Calculated properties

Within PBEsol+DMFT, V3Ta4 (P6/mmm) is found to have a Sommerfeld coefficient γ of 21.259 mJ/(mol K²).
InCu3S6 (Cmmm) was studied in PBEsol+DMFT, where its Sommerfeld coefficient γ equals 12.88 mJ/(mol K²).
Within PBEsol+DMFT, Ti2InAl (P4/mmm) is found to have a Sommerfeld coefficient γ of 13.008 mJ/(mol K²).
Within PBEsol+DMFT, V2W3C5 (P-6m2) is found to have a Sommerfeld coefficient γ of 14.09 mJ/(mol K²).
Within PBEsol+DMFT, Ir3Fe (Pm-3m) is found to have a Sommerfeld coefficient γ of 17.148 mJ/(mol K²).
Within PBEsol+DMFT, the (001) surface of WMo2O6 (P42/mnm) (4.0 Å film) is found to have a Sommerfeld coefficient γ of 6.930 mJ/(mol K²).
Within PBEsol+DMFT, Ti6O (P-31m) is found to have a Sommerfeld coefficient γ of 13.552 mJ/(mol K²).
ZrTa2MoC3 (Cm) was studied in PBEsol+DMFT, where its Sommerfeld coefficient γ equals 2.597 mJ/(mol K²).
Within PBEsol+DMFT, C40 VGe2 (P6422) is found to have a Sommerfeld coefficient γ of 8.019 mJ/(mol K²).
Ti3Y5N8 (R-3m) (uniaxial strain ε = +1.6% along [1-100]) was studied in PBEsol+DMFT, where its Sommerfeld coefficient γ equals 13.68 mJ/(mol K²).
Within PBEsol+DMFT, NiTeO (P4/nmm) is found to have a Sommerfeld coefficient γ of 7.029 mJ/(mol K²).
an Al5Cu2CoRu(010) slab (Imm2) (18.5 Å thick) was studied in PBEsol+DMFT, where its Sommerfeld coefficient γ equals 20.277 mJ/(mol K²).